Simulation summary

Sr2IrCd (Cm, No. 8), +2.25% biaxial strain parallel to (001) | DFT-r2SCAN | min. optical phonon freq. at Γ (imag. as negative): 75.41 cm^-1
Be2PN3 (Cmc21), N vacancy, site 8b at 0.16 0.17 0.38 | r2SCAN with HSE06 band edges (remark: further charges may be stable) | transition level (−3/−1) above Ev: 5.01 eV | transition level (−3/−1) below Ec: 1.32 eV
Ru2Ge3 (P-4c2, No. 116), -1.5% biaxial strain parallel to (001) | DFT-HSE06 | theoretical lowest direct bandgap: 0.857 eV | strain energy: 8.023 meV atom⁻¹ | average of the two in-plane principal stresses (tension taken as positive): -5.788 GPa [experiment: unstrained Ru2Ge3 (high-temperature, P-4c2): band gap = 0.34 eV (thermal gap)]
Ag2GaBO4 (I-4, No. 82), Ga-on-Ag antisite, site at 0 0 0, multiplicity 2, Wyckoff letter a | r2SCAN with HSE06 band edges (remark: further charges may be stable) | double donor level (+1/+2) above Ev: 1.93 eV | double donor level (+1/+2) below Ec: 0.14 eV | donor level (0/+1) below Ec: 0.04 eV
ScZr2Au6 (C2/m) | DFT-r2SCAN | Sc 3d orbital occupancy per atom: 1.8 | scandium 3d band centre (filled states only, Fermi level at zero): -2.96 eV | Zr 4d orbital occupancy per atom: 3.1 | zirconium 4d band centre (filled states only, Fermi level at zero): -2.79 eV | Au 5d orbital occupancy per atom: 9.6 | gold 5d band centre (filled states only, Fermi level at zero): -5.17 eV
(110)-oriented AgGeNbO5 surface (C2/c, No. 15), O termination above AgGeO, from the bulk band edges | DFT-r2SCAN | surface ionisation energy: 6.43 eV
NbNi4Al3 (R-3m, No. 166) | DFT-r2SCAN | optical dielectric constant (real part, 633 nm): 4.1 | optical dielectric constant (imaginary part, 633 nm): 18
Ag2Ru2O7 (C2/m, No. 12) | r2SCAN shifted to the HSE06 gap | theoretical onset–gap separation (E_onset − E_gap): 0.04 eV | direct absorption edge (α = 10 μm⁻¹): 1.66 eV | linear absorption coefficient (direct transitions, 589 nm): 39 per μm | theoretical maximum power conversion efficiency of a 0.5 μm thick solar cell from direct absorption: 30.3 %
Hf9Si8N16 (P31m, No. 157) | DFT-r2SCAN | ρ: 8.29 g/cm^3 | formation energy with respect to competing phases: 132 meV atom⁻¹ | cohesive energy (E_coh): 6.58 eV atom⁻¹ | D(EF): 0.11 per eV per atom
GaAl3BP5 (R3m), +1% biaxial strain in the (10-10) plane | DFT-PBEsol | directionally averaged hole effective mass (harmonic mean): 0.304 mₑ | strain energy: 2.191 meV atom⁻¹ | average of the two in-plane principal stresses (tension taken as positive): 1.895 GPa
Rb2AgYCl6 (P21/c, No. 14) | DFT-HSE06 | theoretical VBM–CBM gap: 5.29 eV
CsCdAuS2 (Cmme), (111) surface, ending in half a plane of Au over Cs, from the bulk band edges | DFT-HSE06 | surface EA: 1.58 eV